Simulation summary

Crystal & Symmetry & Case & Method & Remark & Result \\
\hline
C₄H₁₂N₂O₁₀P₂V₂ & P2₁/c & - & r²SCAN+U+rVV10 & - & formation energy -1.22 eV per atom \\
Sr-Au-Al compound Sr₂AuAl₇ & P4̄m2 & - & r2SCAN & - & calculated band gap with spin-orbit coupling 0.00 eV \\
Mg-Ir-Ag compound Mg₂IrAg₂ & I4/mmm & - & r2SCAN & - & mean interband ε2 from 800 to 2500 nm 27 \\
DyV₂O₄ (dysprosium vanadium oxide) & I4₁md & - & r²SCAN+U & - & largest altermagnetic splitting 0.26 eV; mean altermagnetic splitting 0.057 eV; lead of the best altermagnetic order over the best other 6.2 meV per magnetic atom \\
Zr₆C₃N₂ & C2/m & - & LDA & doubtful: it includes the strain energy of another functional's geometry & formation energy -1.40 eV per atom \\
Ag₂Mg₂SeO₆ & C2/m & - & r2SCAN & - & electron mass (at 13° from the normal to the ab plane) 0.43 m_e; electron mass (along b) 0.57 m_e; electron mass (at 13° from a) 0.73 m_e \\
Hg₂Zn₃S₃Te₂ & Cm & - & Stillinger-Weber (force field) & - & elastic Debye temperature 229.7 K \\
Tl₂MoBr₆ (thallium molybdenum bromide) & I4/m & - & r²SCAN+U+rVV10 & - & nearest neighbours (Mo–Br) 2.53 Å; nearest neighbours (Tl–Br) 3.41 Å \\
YNbSi (yttrium niobium silicide) & P4/nmm & - & r²SCAN+D3(BJ) & - & volume 20.5 Å³ per atom \\
PdTiF₆ (palladium titanium fluoride) & R3̄ & - & r2SCAN & - & energy above hull 0.0 meV/atom; cohesive energy 4.58 eV/atom; density 4.12 g/cm³ \\
AcAuSi (actinium gold silicide) & P6₃/mmc & - & HSE06 & - & calculated band gap 0.00 eV \\
KC6O3NH2Cl2 & P-1 & - & r²SCAN+rVV10 & - & elastic constant (C11) 22.3 GPa; elastic constant (C12) 16.0 GPa; elastic constant (C13) 7.8 GPa; elastic constant (C22) 21.0 GPa; elastic constant (C23) 9.4 GPa; elastic constant (C33) 32.6 GPa \\
PbGa₂Se₂Te₂ & Cccm & - & HISS & - & volume 29.4 Å³ per atom \\
RbHgPuTe₃ (rubidium mercury plutonium telluride) & P2₁/m & - & r²SCAN+rVV10 & - & volume 37.0 Å³ per atom \\
Mg₂ScCr₃S₈ (magnesium scandium chromium sulfide) & R3̄m & - & r2SCAN & - & bulk modulus 83 GPa \\
Mg3ZnO4 & Cmmm & - & r2SCAN & - & highest mode slope 4.0 cm-1/GPa; highest mode Gruneisen parameter 1.21; least Gruneisen parameter of modes from 50 cm-1 0.94; bulk modulus 173 GPa \\
Sc3Se5 & C2/m & - & r²SCAN+rVV10 & - & density 4.58 g/cm³; energy above competing phases 36 meV/atom; cohesive energy 5.09 eV/atom \\
MgAl₂Te₄ (magnesium aluminum telluride) & I4̄ & - & r²SCAN+rVV10 & - & elastic constant (C16) 0.9 GPa \\
YSc2In3 & P4/mmm & - & r2SCAN & - & plasma frequency 2.81 eV; rms Fermi velocity 4.42 ×10⁵ m/s; resistivity times mean free path 32.2 ×10⁻¹⁶ Ω m²; lowest plasma frequency 1.77 eV; highest plasma frequency 3.21 eV; resistivity times mean free path along best axis 25.3 ×10⁻¹⁶ Ω m² \\
Ta-Al compound TaAl & P2₁/m & - & r2SCAN & - & transverse speed of sound in a polycrystal 2.455 km/s; elastic Debye temperature 321.6 K \\
Fe-Pd-Pt-Cu compound Fe₂PdPt₄Cu & P4mm & - & r2SCAN & - & shear modulus 79.2 GPa; Young's modulus 212 GPa; Poisson ratio 0.34; density 15.6 g/cm³; hydrostatic bulk modulus 218 GPa; universal anisotropy index 0.67 \\
NaPtO(SO₄) & C2/c & - & r2SCAN & - & distance to the next valence band of its spin 0.00 eV \\
BaFe2(SeO3)4 & P2/c & at 300 K & r²SCAN+U & - & frequency below which heat is carried in 100 nm grains (50%) 54 cm-1; frequency below which heat is carried in 100 nm grains (90%) 246 cm-1 \\
BiScSe₃ (bismuth scandium selenide) & P2₁/m & - & strained cells' stresses (r²SCAN+rVV10) & - & longitudinal modulus, as AMSET was given it 64 GPa \\